DFT results

tetragonal CoNiRu₄ (space group P4/mmm) by MACE-MPA-0 (machine-learned potential) → volume of the unit cell 78.57 Å³, number of formula units Z 1
hexagonal Hf₆Sn₂Ge (space group P-62m) by SevenNet-0 (machine-learned potential) → volume of the unit cell (Z = 1) 193.1 Å³
Pt3Al4 (space group C2/m) by GGA-PBEsol → volume of the unit cell (14 atoms) 236.8 Å³
orthorhombic InAl₂N₃ (space group Immm) by SevenNet-l3i5 (machine-learned potential) → volume of the unit cell (Z = 2) 121.7 Å³
orthorhombic MgH₂ (space group Pbca) by r2SCAN+rVV10 → volume of the unit cell 213.1 Å³, number of formula units Z 8, volume per atom 8.880 Å³
trigonal CsK₅As₂ (space group P3m1) by PET-OMAD-S (machine-learned potential) → volume of the unit cell 305.1 Å³, number of formula units Z 1
AlB2-type YSi₂ by HSE → volume of the unit cell 56.43 Å³, number of formula units Z 1
CoPt3 (space group C2/m) by MEAM (force field) → volume of the unit cell 114.8 Å³, number of atoms in the cell 8
rhombohedral PtCu₆ (space group R-3m) by GGA-PBEsol → volume of the unit cell (hexagonal axes, 21 atoms) 251.4 Å³
K2Li4Cu9Si5 (space group P4/nmm) by r²SCAN → volume of the unit cell 664.8 Å³, number of atoms in the cell 40
trigonal PdPtS₂ (space group P-3m1) by GGA-PBEsol → volume of the unit cell 64.19 Å³, number of atoms in the cell 4, volume per atom 16.05 Å³
cubic Y₂CuAu (space group Fm-3m) by r²SCAN → volume of the unit cell (Z = 4) 352.6 Å³
trigonal Ge₃Sn (space group P3m1) by GGA-PBE → volume of the unit cell (8 atoms) 215.1 Å³
orthorhombic TaNbBi₂ (space group Pmm2) by HSE → volume of the unit cell 179.8 Å³, number of formula units Z 2
rhombohedral La₂PbSnO₆ (space group R-3) by SevenNet-0 (machine-learned potential) → volume of the unit cell (hexagonal axes) 496.4 Å³, number of atoms in the cell 30, volume per atom 16.55 Å³
monoclinic TiV₂SnS₈ (space group P2/m) by BEEF-vdW (remark: doubtful: it relaxed to a cell whose proportions differ from the given one's by over 8%) → volume of the unit cell 257.6 Å³, number of atoms in the cell 12